formula & space group & functional & remark & result \\
\hline
In$_{0.3125}$Ga$_{0.6875}$As$_{0.1875}$P$_{0.8125}$/In$_{0.125}$Al$_{0.0625}$Ga$_{0.8125}$As$_{0.3125}$P$_{0.6875}$ heterojunction on GaAs(001) & - & HSE06 with spin–orbit coupling & - & ΔE$_c$ (In$_{0.125}$Al$_{0.0625}$Ga$_{0.8125}$As$_{0.3125}$P$_{0.6875}$ relative to In$_{0.3125}$Ga$_{0.6875}$As$_{0.1875}$P$_{0.8125}$) 0.104 eV; ΔE$_v$ (In$_{0.3125}$Ga$_{0.6875}$As$_{0.1875}$P$_{0.8125}$ relative to In$_{0.125}$Al$_{0.0625}$Ga$_{0.8125}$As$_{0.3125}$P$_{0.6875}$) -0.077 eV; calculated energy gap of In$_{0.3125}$Ga$_{0.6875}$As$_{0.1875}$P$_{0.8125}$ 1.790 eV; calculated energy gap of In$_{0.125}$Al$_{0.0625}$Ga$_{0.8125}$As$_{0.3125}$P$_{0.6875}$ 1.817 eV \\
V$_2$GaN & #160 & r2SCAN meta-GGA & - & nearest-neighbour bond length d(V–N) 2.00 Å; nearest-neighbour bond length d(V–Ga) 2.68 Å \\
La3WC3 & Cmcm & r2SCAN meta-GGA & - & average atomic basin volume of lanthanum from Bader analysis 22.1 Å^3; average atomic basin volume of tungsten from Bader analysis 20.9 Å^3; average atomic basin volume of carbon from Bader analysis 18.0 Å^3 \\
BaAg$_2$U$_2$S$_7$ & #139 & r2SCAN+rVV10 & - & absolute local spin moment on U including SOC 1.16 μ_B \\
Na$_2$TlBiBr$_6$ & #146 & r2SCAN shifted to the HSE06 gap with spin–orbit coupling & - & calculated optical absorption onset relative to E$_g$ 0.03 eV; threshold energy for direct absorption of 10 per micrometer 3.00 eV; direct absorption coefficient at 589 nm 0.00 per μm; ideal solar cell efficiency η (thickness L = 0.5 μm, direct absorption) 10.2 % \\
Eu$_2$CdAs$_2$ & #36 & r2SCAN+rVV10 & - & nearest-neighbour bond length d(Cd–As) 2.67 Å; nearest-neighbour bond length d(Eu–As) 2.98 Å \\
AsTeSe & C2/m & r2SCAN with spin–orbit coupling & The undoped crystal's own electrons and holes change the coefficient by 10 μV/K or more up to 10¹⁹ per cm³ at 600 K and up to 10¹⁹ at 900 K, and the second set's often at heavier doping and lower temperature too. Those values hang on the gap, and on giving electrons and holes the same relaxation time. r2SCAN usually makes a gap too narrow. HSE06 gives these bands a gap of 0.43 eV & intrinsic carrier conc. (T = 300 K) 7.9e+16 cm^-3; intrinsic carrier conc. (T = 600 K) 2.6e+18 cm^-3; intrinsic carrier conc. (T = 900 K) 1.5e+19 cm^-3 \\
Sb$_2$Se$_3$ (100) [Pnma] with an YScO$_3$ (001) [Pnma] overlayer & - & r2SCAN+rVV10 with HSE06 band edges & - & ΔE$_v$ (YScO$_3$ relative to Sb$_2$Se$_3$) -1.62 eV; ΔE$_c$ (YScO$_3$ relative to Sb$_2$Se$_3$) 3.34 eV \\
amorphous Si76B24 oxynitride with 40% N & - & r2SCAN+rVV10 & a learned potential made the glass & electronic dielectric constant 2.73; static dielectric constant ε$_0$ 5.03 \\
SrRh$_2$Se$_6$ & #162 & MACE-MPA-0 (machine-learned potential) & without LO-TO splitting & highest phonon wavenumber at q = 0 (without LO–TO splitting) 175 1/cm \\
melt-quenched amorphous titanium lead niobium oxide (Pb/(Ti+Pb+Nb) = 0.2, Nb/(Ti+Pb+Nb) = 0.09) & - & r2SCAN+rVV10 & a learned potential made the glass & Cahill–Pohl κ$_{min}$ at 300 K 0.91 W m-1 K-1; high-temperature minimum thermal conductivity (Cahill model) 1.0 W m-1 K-1; longitudinal speed of sound 4.85 km s⁻¹; shear wave speed 2.52 km s⁻¹ \\
ZnGaSb$_2$ & #122 & r2SCAN+rVV10 & - & Re ε$_r$ at 633 nm wavelength 2.0; Im(ε) at 633 nm 2.3 \\